Computed values

Formula & Space group & Theory & Result \\
\hline
plutonium(IV) chloride & Cmmm & r2SCAN+rVV10 shifted to the HSE06 gap & RI at 589 nm (along a) 2.24; refractive index n along [010] at λ = 589 nm 1.85; n (E ∥ c, λ = 589 nm) 2.02 \\
AgHg2GaF8 & C2/m & r2SCAN shifted to the HSE06 gap & refractive index n along [010] at λ = 589 nm 1.67; n at 589 nm along the indicatrix axis 8° from the crystallographic c axis 1.70; n (λ = 589 nm, E nearly ⊥ bc) 2.03 \\
PbCaSr$_{2}$Se$_{4}$ & P2/m & r2SCAN shifted to the HSE06 gap with spin–orbit coupling & RI at 589 nm (along a) 2.72; refractive index along c* at a wavelength of 589 nm 2.77; refractive index n along [010] at λ = 589 nm 2.80 \\
PbHCl3 & P-1 & r2SCAN shifted to the HSE06 gap with spin–orbit coupling & n at 589 nm along the indicatrix axis 34° from the crystallographic c axis 1.92; index of refraction at 36° to the a-axis for a wavelength of 589 nm 2.00; n(589 nm) at 27° from the b axis 2.07 \\
NbRhSr$_{4}$O$_{8}$ & Cmmm & r2SCAN shifted to the HSE06 gap & RI at 589 nm (along a) 2.19; refractive index n along [010] at λ = 589 nm 2.12; n (E ∥ c, λ = 589 nm) 2.19 \\
AgWO4 & P2/c & r2SCAN shifted to the HSE06 gap & index of refraction at 41° to the a-axis for a wavelength of 589 nm 2.17; n at 589 nm along the indicatrix axis 38° from the crystallographic c axis 1.50; refractive index n along [010] at λ = 589 nm 2.52 \\
Ge$_{5}$TeSe$_{4}$ & C2/m & r2SCAN shifted to the HSE06 gap & index of refraction at 9° to the a-axis for a wavelength of 589 nm 6.06; refractive index n along [010] at λ = 589 nm 6.28; index of refraction at 589 nm almost perpendicular to the ab-plane 6.36 \\
Be$_{2}$AgCsF$_{6}$ & C2/c & r2SCAN shifted to the HSE06 gap & refractive index n at 589 nm for polarisation normal to (100) 1.47; refractive index n along [010] at λ = 589 nm 1.48; n (E ∥ c, λ = 589 nm) 1.49 \\
MgY$_{2}$S$_{4}$ & Cmc2$_{1}$ & r2SCAN shifted to the HSE06 gap & RI at 589 nm (along a) 2.59; refractive index n along [010] at λ = 589 nm 2.53; n (E ∥ c, λ = 589 nm) 2.51 \\
CeSeBr & P21/c & r2SCAN+rVV10 shifted to the HSE06 gap & n (λ = 589 nm, E nearly ⊥ bc) 2.10; n at 589 nm along the indicatrix axis 3° from the crystallographic c axis 2.21; refractive index n along [010] at λ = 589 nm 2.22 \\
PdTeO$_{4}$ & Pbcn & r2SCAN shifted to the HSE06 gap & RI at 589 nm (along a) 2.96; refractive index n along [010] at λ = 589 nm 2.26; n (E ∥ c, λ = 589 nm) 2.37 \\
MgCo$_{4}$P$_{8}$O$_{28}$ & P1 & r2SCAN+U shifted to the HSE06 gap & n at 589 nm along the indicatrix axis 51° from the crystallographic c axis 1.44; n(589 nm) at 40° from the b axis 1.83; index of refraction at 15° to the a-axis for a wavelength of 589 nm 2.02 \\
cadmium orthoarsenate & P2$_{1}$/c & r2SCAN shifted to the HSE06 gap & refractive index n along [010] at λ = 589 nm 1.84; index of refraction at 39° to the a-axis for a wavelength of 589 nm 1.84; n at 589 nm along the indicatrix axis 30° from the crystallographic c axis 1.87 \\
LaMn2AmO6 & Pmc21 & r2SCAN+U shifted to the HSE06 gap & RI at 589 nm (along a) 2.54; refractive index n along [010] at λ = 589 nm 3.13; n (E ∥ c, λ = 589 nm) 2.97 \\
TlCuPSe3 & P21/c & r2SCAN shifted to the HSE06 gap & refractive index n along [010] at λ = 589 nm 3.06; index of refraction at 51° to the a-axis for a wavelength of 589 nm 3.08; n at 589 nm along the indicatrix axis 10° from the crystallographic c axis 3.25 \\
PuErBa$_{2}$O$_{6}$ & C2/m & r2SCAN shifted to the HSE06 gap & n(589 nm) at 14° from the b axis 2.05; index of refraction at 32° to the a-axis for a wavelength of 589 nm 2.05; n at 589 nm along the indicatrix axis 7° from the crystallographic c axis 2.06 \\
Cu$_{3}$Na$_{2}$Ge$_{4}$O$_{12}$ & P-1 & r2SCAN shifted to the HSE06 gap & n(589 nm) at 48° from the b axis 1.72; n at 589 nm along the indicatrix axis 39° from the crystallographic c axis 1.85; index of refraction at 43° to the a-axis for a wavelength of 589 nm 1.87 \\
GaMnMgO$_{4}$ & P4$_{1}$22 & r2SCAN+U shifted to the HSE06 gap & refractive index perpendicular to the c axis at 589 nm 2.01; n (E ∥ c, λ = 589 nm) 1.83 \\
La$_{2}$I$_{5}$ & P2$_{1}$/m & r2SCAN+rVV10 shifted to the HSE06 gap & index of refraction at 26° to the a-axis for a wavelength of 589 nm 2.19; n at 589 nm along the indicatrix axis 26° from the crystallographic c axis 2.35; refractive index n along [010] at λ = 589 nm 2.38 \\
Bi$_{4}$Sr$_{3}$BaO$_{12}$ & P1 & r2SCAN shifted to the HSE06 gap & index of refraction at 34° to the a-axis for a wavelength of 589 nm 4.23; n(589 nm) at 20° from the b axis 4.85; n at 589 nm along the indicatrix axis 34° from the crystallographic c axis 4.85 \\
Pb$_{2}$HgO$_{6}$S & P-1 & r2SCAN+rVV10 shifted to the HSE06 gap & n(589 nm) at 41° from the b axis 2.02; n at 589 nm along the indicatrix axis 17° from the crystallographic c axis 2.07; index of refraction at 11° to the a-axis for a wavelength of 589 nm 2.12 \\
NiP4O11 & P21/c & r2SCAN+U shifted to the HSE06 gap & refractive index n along [010] at λ = 589 nm 1.58; index of refraction at 589 nm almost perpendicular to the ab-plane 1.59; index of refraction at 5° to the a-axis for a wavelength of 589 nm 1.62 \\
Cs2HgIBr3 & P21/m & r2SCAN+rVV10 shifted to the HSE06 gap & refractive index n along [010] at λ = 589 nm 1.88; index of refraction at 38° to the a-axis for a wavelength of 589 nm 1.89; n at 589 nm along the indicatrix axis 16° from the crystallographic c axis 1.98 \\
Ca$_{2}$MnAl$_{2}$Si$_{3}$O$_{13}$H & P2$_{1}$/m & r2SCAN+U shifted to the HSE06 gap & n at 589 nm along the indicatrix axis 9° from the crystallographic c axis 1.72; refractive index n along [010] at λ = 589 nm 1.72; n (λ = 589 nm, E nearly ⊥ bc) 1.79 \\